DFT results

r²SCAN predicts that the (101) surface of L10 MnIr (P4/mmm) has a work function of 4.9 eV.
r²SCAN gives a (110) slab of cubic VMnFeSi (#216) (outermost layer VMnFeSi, subsurface VMnFeSi) a work function of 4.7 eV.
r²SCAN gives a (111) slab of cubic Co3InN (#221) (outermost layer Co3In, subsurface N) a work function of 4.4 eV.
r²SCAN gives the (10-11) surface of Hf2Al4C5 (R-3m) (ending in half a plane of Hf over C) a work function of 4.1 eV.
GGA-PBEsol gives a (100) slab of monoclinic CoNi4Cu5 (#12) (d_slab = 18.6 Å) a work function of 4.6 eV.
r²SCAN predicts that a (010) slab of monoclinic Mg2Pt2Ga (#15) has a work function of 4.1 eV.
HSE predicts that a (10-10) slab of hexagonal Mn3Cu4Ge2 (#189) (d_slab = 17.9 Å) has a work function of 4.2 eV.
r²SCAN predicts that a (110) slab of tetragonal Sc2AlSi2 (#127) (outermost layer Si, subsurface Sc2Si2) has a work function of 4.5 eV.
r²SCAN predicts that a (110) slab of orthorhombic Hf3TaGa2 (#42) has a work function of 3.8 eV.
GGA-PBEsol gives a (101) slab of tetragonal Nb5S4 (#87) (d_slab = 6.2 Å) a work function of 3.7 eV.
r²SCAN predicts that a (001) slab of tetragonal Sc4Cu3Ag (#123) (outermost layer Ag, subsurface Sc) has a work function of 3.9 eV.
r²SCAN gives a (010) slab of orthorhombic Cr3AlB4 (#47) (outermost layer CrAlB2, subsurface Cr2B2) a work function of 4.6 eV.
GGA-PBEsol predicts that a (171) slab of orthorhombic ScNi2Pd4 (#65) has a work function of 4.8 eV.
r²SCAN predicts that a (111) slab of filled skutterudite PrFe4Sb12 (outermost layer PrSb3 (out of PrSb6), subsurface 3 Sb) has a work function of 4.3 eV.
r²SCAN predicts that the (013) surface of Zr3As2 (Pnma) has a work function of 3.7 eV.
r²SCAN gives a (10-11) slab of hexagonal La2RhAl3 (#194) (outermost layer Al, subsurface Rh) a work function of 3.4 eV.
r²SCAN+rVV10 predicts that a (0001) slab of trigonal Hf20TlC16Sb8 (#164) has a work function of 3.6 eV.
r²SCAN predicts that a (130) slab of orthorhombic Zr3GeO (#63) has a work function of 3.6 eV.
r²SCAN gives the (001) surface of CaPtSi (P21/c) (ending in Si over Ca) a work function of 3.8 eV.
r²SCAN predicts that a (001) slab of orthorhombic Pd2Sn (outermost layer Pd, subsurface Sn) has a work function of 4.4 eV.
r²SCAN gives a (11-20) slab of rhombohedral PdAu6 (#166) a work function of 5.2 eV.
r²SCAN predicts that a (11-1) slab of monoclinic Pd5As (#12) (outermost layer Pd, subsurface Pd and Pd) has a work function of 4.6 eV.
r²SCAN predicts that a (001) slab of monoclinic Ti6C3N2 (#12) (outermost layer a half-occupied layer of N, subsurface 3 Ti) has a work function of 4.5 eV.
r²SCAN predicts that the (041) surface of Fe2Co5Ge (Pbam) has a work function of 4.8 eV.